First-principles data

Q: What does r2SCAN give for PtSe2 (Fd-3m, No. 227) (temperature: 100)?
A: The highest principal lattice thermal conductivity (LTC) at 100 K from an r2SCAN phonon BTE calculation is 97.38 W/m·K, the isotope-pure κph at T = 100 K, averaged over directions (BTE, r2SCAN) is 108.00 W/m·K, the 4ph scattering rate Γ_4ph normalised by the total rate for heat-carrying modes at 100 K (BTE with r2SCAN force constants) is 1.3 %, the phonon mean free path at which the normalized cumulative κL reaches 0.5 (BTE with r2SCAN, T = 100 K) is 1771.2 nm, the lattice thermal conductivity κa at 100 K from r2SCAN BTE calculations is 97.38 W/m·K and the κph(100 K) parallel to b from the Peierls–Boltzmann equation at the r²SCAN level is 97.38 W/m·K.